Simulation summary

K2Te (Fm-3m); SCAN; cell volume V (12 atoms): 540.7 Å³
InGa<sub>2</sub>Al<sub>3</sub>As<sub>6</sub> (P3m1); PET-OMat-S (machine-learned potential); cell volume V: 295.0 Å³; number of atoms in the cell: 12